Calculated properties

orthorhombic In7Pb5 (#25), +1.5% biaxial strain in the (001) plane by HISS → calculated band gap 0.0 eV
orthorhombic ordered MgCd2Al0.5Ga0.5 (#38), 1 + 1 superlattice by SG4 (remark: doubtful: the cells may differ in a second way, such as a distortion that only some of them made, so their differences needn't come from the stated change) → density of states within about 0.4 eV of the Fermi level 0.315 states/eV per atom
tetragonal CoNi2Rh (#119) by r2SCAN + SOC → orbital moments (spins along c, Co) 0.082 μB, orbital moments (spins along a, Co) 0.079 μB
N (P-1) by G0W0+BSE → binding energy of the lowest direct exciton 6.020 eV, energy of the lowest bright exciton 12.03 eV, refractive index at 589 nm with excitons 1.303; vs lab value: N2 (solid): refractive index = 1.22 (at 488 nm, 60 K)
tetragonal Y2Pt4AlSi3 (#115) by r2SCAN meta-GGA → states at the Fermi level 0.49 per eV per atom
monoclinic ordered Sr0.75Ca0.25HfO3 (#6), conduction electrons by r2SCAN + SOC → Seebeck coefficient at 900 K (doping 1e+18 per cm³) -672 μV/K, Seebeck coefficient at 900 K (doping 1e+19 per cm³) -475 μV/K, Seebeck coefficient at 900 K (doping 1e+20 per cm³) -285 μV/K, Seebeck coefficient at 900 K (doping 1e+21 per cm³) -133 μV/K
orthorhombic ScWSi (#62) by r2SCAN meta-GGA → field gradient Vzz (Sc) 1.27 ×10²¹ V/m², field gradient's asymmetry (Sc) 0.41, quadrupole coupling size (Sc) 6.75 MHz, highest NQR line (Sc) 1.42 MHz, field gradient Vzz (W) 14.4 ×10²¹ V/m², field gradient's asymmetry (W) 0.95
monoclinic Ba3As14 (#14) by r2SCAN meta-GGA → bulk modulus 21 GPa
tetragonal YPd2Zn4 (#136) by GGA-PBEsol → lowest optical phonon at the zone centre (negative if imaginary) 44.23 cm⁻¹
rhombohedral antimony selenide (Sb2Se3) (#167) by r2SCAN + SOC (remark: The undoped crystal's own electrons and holes change the coefficient by 10 μV/K or more up to 10¹⁸ per cm³ at 300 K, up to 10¹⁹ at 600 K and up to 10²⁰ at 900 K, and the second set's often at heavier doping and lower temperature too. Those values, of which some even have their sign reversed, hang on the gap, and on giving electrons and holes the same relaxation time. r2SCAN usually makes a gap too narrow. HSE06 gives these bands a gap of 0.30 eV) → undoped Seebeck coefficient (300 K) -45 μV/K, undoped Seebeck coefficient (600 K) -39 μV/K, undoped Seebeck coefficient (900 K) -35 μV/K
Cd8Te7Se (F-43m), F on Te's site, site 24g at 0.5 0.25 0.25, in the growth that favours it most by r2SCAN+rVV10 with HSE06 band edges → formation energy with Fermi level in mid gap 1.19 eV
tetragonal PdRu7Si4 (#121), on the lattice of PdPt7Si4 by r2SCAN meta-GGA → lowest optical phonon at the zone centre (negative if imaginary) 104.4 cm⁻¹
triclinic C12H26N2O10 (#2) by r2SCAN+rVV10 → elastic constant (C45) -6.6 GPa, elastic constant (C46) -2.2 GPa, elastic constant (C56) 2.3 GPa
cubic ordered Mg0.25Hg0.75Te (#215), Hg 4f photoelectron line, reference: mercury, in space group 166 by r2SCAN meta-GGA → binding energy from the valence band top 99.71 eV, binding energy shift -0.19 eV, initial state part of the shift -0.62 eV, screening part of the shift 0.43 eV
monoclinic NaEuP2O7 (#14) by r2SCAN meta-GGA → hole mass (along a) 1.9 m_e, hole mass (normal to the ab plane) 35 m_e
trigonal ZnMnSe2 (#156) by r2SCAN meta-GGA → electron density of states mass 0.21 m_e, effective density of conduction states at 300 K 2.4e+18 per cm³, distance to the next conduction band of its spin 0.45 eV, hole mass 2.5 m_e, hole density of states mass 3.7 m_e, effective density of valence states at 300 K 1.8e+20 per cm³